When a sheet of beta-GaSe in P63/mmc (1 layer) is calculated with MACE-MPA-0+D3(BJ) (machine-learned potential), the cleaving energy is 0.33 J m-2.
We ran LDA (VWN) on a free-standing 2D crystal of HfSSe in P2₁/m (2 layers) (remark: doubtful: it includes the strain energy of another functional's geometry) and found that its cleaving energy is 0.21 J m-2.
When a free-standing 2D crystal of BN in Fmm2 (2 layers) is calculated with DFT (LDA), the cleaving energy is 0.17 J m-2.
When a free-standing 2D crystal of ReVS₃Te in Pmn2₁ (1 layer) is calculated with PBE+D3(BJ), the cleaving energy is 0.61 J m-2.
We ran PBE+D3(BJ) on a free-standing 2D crystal of WTe₂ in Pmn2₁ (1 layer) and found that its cleaving energy is 0.57 J m-2.
We ran rev-vdW-DF2 on a free-standing 2D crystal of 3R-NbS₂ in R3m (5 layers) and found that its cleaving energy is 0.41 J m-2.
When a sheet of vulcanite CuTe in Pmmn (2 layers) is calculated with r2SCAN+D3(BJ) (remark: doubtful), the cleaving energy is 0.52 J m-2.
We ran PBE+D3(BJ) on a sheet of HfZr3S8 in P-3m1 (2 layers) and found that its cleaving energy is 0.45 J m-2.
When a free-standing 2D crystal of 3R-MoS₂ in R3m (5 layers) is calculated with PBE+D3(BJ), the cleaving energy is 0.55 J m-2.
When a sheet of InGaSe2 in C2/m (1 layer) is calculated with PBE+D3(BJ), the cleaving energy is 0.41 J m-2.
We ran DFT (LDA) on a sheet of InBr in Cmcm (2 layers) and found that its cleaving energy is 0.38 J m-2.
We ran MACE-MPA-0+D3(BJ) (machine-learned potential) on a sheet of Bi2InSbTe6 in Pm (1 layer) and found that its cleaving energy is 0.48 J m-2.
We ran PBE+D3(BJ) on a free-standing 2D crystal of TiAsCl in P3m1 (2 layers) and found that its cleaving energy is 0.45 J m-2.
When a free-standing 2D crystal of W₃S₅Te in Cm (2 layers) is calculated with PET-MAD-S 1.6+D3(BJ) (machine-learned potential), the cleaving energy is 0.47 J m-2.
We ran PBE+D3(BJ) on a free-standing 2D crystal of Sb₂S₃ in P-3m1 (2 layers) and found that its cleaving energy is 0.32 J m-2.
We ran rev-vdW-DF2 on a free-standing 2D crystal of PbBr₂ in Pnma (1 layer) and found that its cleaving energy is 0.16 J m-2.
When a free-standing 2D crystal of CuSnS₂ in P4mm (1 layer) is calculated with rev-vdW-DF2 (remark: doubtful), the cleaving energy is 0.53 J m-2.
When a free-standing 2D crystal of PbHgTe₂ in P3m1 (3 layers) is calculated with PET-MAD-S 1.6+D3(BJ) (machine-learned potential), the cleaving energy is 0.27 J m-2.
We ran PBE+D3(BJ) on a sheet of VSe2 in P-3m1 (1 layer) and found that its cleaving energy is 0.60 J m-2.
When a free-standing 2D crystal of ordered InSe₀.₅S₀.₅ in Cm (2 layers) is calculated with PBE+D3(BJ), the cleaving energy is 0.52 J m-2.
When a free-standing 2D crystal of Bi₂Sb₂SeTe₅ in Cm (1 layer) is calculated with DFT (LDA), the cleaving energy is 0.38 J m-2.
We ran PBE+D3(BJ) on a free-standing 2D crystal of FePSe₃ in R-3 (2 layers) (remark: doubtful) and found that its cleaving energy is 0.44 J m-2.
When a free-standing 2D crystal of SnGeSeTe in Pm (1 layer) is calculated with r2SCAN+rVV10, the cleaving energy is 0.40 J m-2.
When a free-standing 2D crystal of In₂Ga₄Se₃S₃ in Cm (2 layers) is calculated with PBE+D3(BJ), the cleaving energy is 0.30 J m-2.